Simulation summary

With DFT-r2SCAN, we obtain for ZnHgV2O7 in C2 (C2 order with 100% unlike pairs) an optical absorption threshold at 10 per micron of 3.075 eV, a reflectance (589 nm) of 18.42 %, a n at 589 nm of 2.503, an optical extinction coefficient at a wavelength of 589 nm of 0.000, a n at 193 nm of 1.800 and an optical extinction coefficient at a wavelength of 193 nm of 1.517.

With AM05, we obtain for L13 Pt3Cu an atomic volume of 14.1 Å³/atom.

With DFT-r2SCAN, we obtain for Na4CuO3 in Cc a net magnetization of 0.10 T.

Calculations on nickel silicide (Ni8Si) in #139 with DFT-PBEsol yield a lowest q = 0 optical phonon frequency ν_opt (minus sign if imaginary) of 169.7 cm^-1.